First-principles data

| Formula | Space group | Theory | Electronic density of states at the Fermi level N(EF) [per eV per atom] |
|---|---|---|---|
| NiRh2Pd | P4/mmm | r²SCAN | 1.15 |
| MnHf4S8 | R-3m | r²SCAN | 0.28 |
| CsCuCrTe2Se | P21/m | r²SCAN+rVV10 | 0.26 |
| orthorhombic intermetallic La₂MgAl | Imm2, No. 44 | r²SCAN | 0.92 |
| orthorhombic K | Cmcm, No. 63 | r²SCAN | 0.74 |
| YNiSn2 | Immm | r²SCAN | 0.40 |
| Pd6BP | R-3 | r²SCAN | 0.47 |
| Y2Pt3AuSn4 | P-4m2 | r²SCAN | 0.37 |
| tetragonal intermetallic MoCo₃Al₂ | P4/mmm, No. 123 | r²SCAN | 0.35 |
| orthorhombic Y₄Sb₃Se | Cmmm, No. 65 | r²SCAN+rVV10 | 0.23 |
| trigonal intermetallic Fe₂Rh | P3̄m1, No. 164 | r²SCAN | 0.22 |
| Ti2NbSi | Cmcm | r²SCAN | 0.66 |